First-principles data

PbGe$_5$Se$_8$ in C2/m, No. 12, constrained to the Sn$_5$PbSe$_8$ lattice by rVV10 → density of states within about 0.4 eV of the Fermi level 0.562 states/eV per atom
L12 Mn3Ge in Pm-3m by HSEsol → magnetic moment 3.17 μB/atom [measured: Mn3Ge (D0_22, I4/mmm): saturation moment per atom = 0.23 μB (298 K, composition Mn3.4Ge)]
ilmenite-type MgGeO$_3$, vacant Mg site by hybrid DFT (HSE06) (remark: further charges may be stable) → transition level above valence band (+2/+1) 1.30 eV, transition level below conduction band (+2/+1) 4.64 eV, transition level above valence band (+1/0) 1.43 eV, transition level below conduction band (+1/0) 4.51 eV, transition level above valence band (0/-1) 1.64 eV, transition level below conduction band (0/-1) 4.30 eV
AlSb in F$\bar{4}$3m, No. 216, O at the Sb position, under the most favorable growth conditions for the defect by r2SCAN+rVV10 with HSE06 band edges (remark: further charges may be stable) → formation energy with Fermi level in mid gap 3.34 eV